Simulation summary

Compound; Symmetry; Theory; Result
monoclinic SrCu2SiSe2Te2; C2; hybrid DFT (HSE06); "unit cell volume 420.5 Å³; number of atoms in the cell 16"
AlOBr; Pmmn; r2SCAN+D4; unit cell volume (6 atoms) 99.12 Å³
Al2SnSe4; C2; vdW-DF-cx; "unit cell volume 366.9 Å³; number of formula units Z 2"
trigonal Ga2PSb; P3m1; DFT (PBEsol); "unit cell volume 193.3 Å³; number of formula units Z 2"